Pb2GeClF5 (space group Cm) | HSE06+D3 | total spin moment per formula unit 0.00 μB
CaMg2Ga2Sn2 (space group Immm) | r²SCAN | total spin moment per formula unit 0.00 μB
Bi7OsSb24S48 (space group P1) | r²SCAN+rVV10 (remark: the magnetic order is undecided) | total spin moment per formula unit 1.00 μB
MgCdTe2 (space group I-42d) | r²SCAN | total spin moment per formula unit 0.00 μB
alpha-V2O5 (space group Pmmn) | r²SCAN+rVV10 | total spin moment per formula unit 0.00 μB
BaGdMn4O7 (space group Cmc21) | PBE+U (remark: another spin order may be lower) | total spin moment per formula unit 6.40 μB
CaPtRh2O6 (space group C2/m) | r²SCAN | total spin moment per formula unit 0.00 μB
Cu2TiTe3 (space group C2221) | r²SCAN+rVV10 | total spin moment per formula unit 0.00 μB